tetragonal Ba22 O39 Rb2 Si8 (#83), oxygen interstitial (O<sub>i</sub>) / r²SCAN / relaxation volume of one O interstitial: -2.8 Å³ / change in total cell magnetisation on addition of one oxygen atom: 2 Bohr magnetons